DFT results

Within SevenNet-l3i5 (machine-learned potential), Ta4WRu3 (I4/mmm, no. 139) is found to have a lowest optical phonon at the zone centre (negative if imaginary) of 28.17 cm⁻¹.
C_As in K3AlAs2 (P-1, no. 2) (site 2i at 0.37 0.28 0.65) was studied in r²SCAN+rVV10 with HSE06 band edges (remark: further charges may be stable), where its unpaired electrons (charge +2) equals 1 and its unpaired electrons (charge 0) equals 1.
ordered In0.8Ga0.2Sb (Imm2, no. 44) (+1.2% biaxial strain in the (001) plane) was studied in DFT-r2SCAN, where its longest distance from Sb to its first shell of neighbours equals 2.852 Å and its strain normal to the (001) plane equals -1.221 %.
S_i in HgZn2S3 (Fdd2, no. 43) was studied in r²SCAN with HSE06 band edges, where its unpaired electrons (charge +2) equals 0.00, its unpaired electrons (charge +1) equals 1 and its unpaired electrons (charge 0) equals 0.00.